DFT results

crystal & space group & functional & remark & highest optical phonon frequency at Γ [1/cm] \\
\hline
trigonal Ba$_3$Bi$_2$ & P$\bar{3}$m1, #164 & SevenNet-0 (machine-learned potential) & without LO-TO splitting & 63 \\